First-principles data

[DFT-r2SCAN] Al2MnSi in P6_3/mmc: interband part of Im ε(ω) at a photon energy of 0.5 eV = 39, interband part of Im ε(ω) at a photon energy of 0.75 eV = 26, interband part of Im ε(ω) at a photon energy of 1 eV = 20, interband part of Im ε(ω) at a photon energy of 1.25 eV = 14, interband part of Im ε(ω) at a photon energy of 1.5 eV = 10, interband part of Im ε(ω) at a photon energy of 2 eV = 8.9